formula	space group	theory	result
Ba3Rh3Sn	Cmcm	r2SCAN	Fermi-level DOS projected onto Ba 5d orbitals (per eV per Ba atom) 0.36; Fermi-level DOS projected onto Rh 4d orbitals (per eV per Rh atom) 0.64; Fermi-level DOS projected onto Sn 5s orbitals (per eV per Sn atom) 0.062; Fermi-level DOS projected onto Sn 5p orbitals (per eV per Sn atom) 0.67
HfMo5V4	P4/mmm, tetragonal	r2SCAN	Fermi-level DOS projected onto Hf 5d orbitals (per eV per Hf atom) 0.72; Fermi-level DOS projected onto V 3d orbitals (per eV per V atom) 0.76; Fermi-level DOS projected onto Mo 4d orbitals (per eV per Mo atom) 0.71
Ba3CuGa4	Pmmn, orthorhombic	r2SCAN	Fermi-level DOS projected onto Ba 5d orbitals (per eV per Ba atom) 0.26; Fermi-level DOS projected onto Cu 3d orbitals (per eV per Cu atom) 0.10; Fermi-level DOS projected onto Ga 4s orbitals (per eV per Ga atom) 0.031; Fermi-level DOS projected onto Ga 4p orbitals (per eV per Ga atom) 0.43
Cu10La12O31	C2, monoclinic	r2SCAN	Fermi-level DOS projected onto La 5d orbitals (per eV per La atom) 0.011; Fermi-level DOS projected onto La 4f orbitals (per eV per La atom) 0.007; Fermi-level DOS projected onto Cu 3d orbitals (per eV per Cu atom) 0.22; Fermi-level DOS projected onto O 2p orbitals (per eV per O atom) 0.11
Ba3EuIr2O9	C2/c, monoclinic	r2SCAN	Fermi-level DOS projected onto Ba 5d orbitals (per eV per Ba atom) 0.037; Fermi-level DOS projected onto Eu 5d orbitals (per eV per Eu atom) 0.024; Fermi-level DOS projected onto Eu 4f orbitals (per eV per Eu atom) 0.46; Fermi-level DOS projected onto Ir 5d orbitals (per eV per Ir atom) 0.84; Fermi-level DOS projected onto O 2p orbitals (per eV per O atom) 0.17
Mn3Ni	Pmmn, orthorhombic	r2SCAN	Fermi-level DOS projected onto Mn 3d orbitals (per eV per Mn atom) 0.22; Fermi-level DOS projected onto Ni 3d orbitals (per eV per Ni atom) 0.16
Ca3Mg2Ni13	R-3m, rhombohedral	r2SCAN	Fermi-level DOS projected onto Ca 3d orbitals (per eV per Ca atom) 0.21; Fermi-level DOS projected onto Ni 3d orbitals (per eV per Ni atom) 0.77
YFe3Si2	P63/mmc	r2SCAN	Fermi-level DOS projected onto Y 4d orbitals (per eV per Y atom) 0.47; Fermi-level DOS projected onto Fe 3d orbitals (per eV per Fe atom) 0.53; Fermi-level DOS projected onto Si 3p orbitals (per eV per Si atom) 0.20
CaCuGa5	P4/mmm, tetragonal	r2SCAN	Fermi-level DOS projected onto Ca 3d orbitals (per eV per Ca atom) 0.28; Fermi-level DOS projected onto Cu 3d orbitals (per eV per Cu atom) 0.14; Fermi-level DOS projected onto Ga 4s orbitals (per eV per Ga atom) 0.091; Fermi-level DOS projected onto Ga 4p orbitals (per eV per Ga atom) 0.30
Pt5SbZr	P4/mmm, tetragonal	r2SCAN	Fermi-level DOS projected onto Zr 4d orbitals (per eV per Zr atom) 0.39; Fermi-level DOS projected onto Pt 5d orbitals (per eV per Pt atom) 0.29; Fermi-level DOS projected onto Sb 5s orbitals (per eV per Sb atom) 0.12; Fermi-level DOS projected onto Sb 5p orbitals (per eV per Sb atom) 0.24
CuGa4Rh3Sr2	P-4m2, tetragonal	r2SCAN	Fermi-level DOS projected onto Sr 4d orbitals (per eV per Sr atom) 0.38; Fermi-level DOS projected onto Rh 4d orbitals (per eV per Rh atom) 0.55; Fermi-level DOS projected onto Cu 3d orbitals (per eV per Cu atom) 0.13; Fermi-level DOS projected onto Ga 4s orbitals (per eV per Ga atom) 0.064; Fermi-level DOS projected onto Ga 4p orbitals (per eV per Ga atom) 0.47
K8Rh3O8	C2/m	r2SCAN	Fermi-level DOS projected onto Rh 4d orbitals (per eV per Rh atom) 2.10; Fermi-level DOS projected onto O 2p orbitals (per eV per O atom) 0.69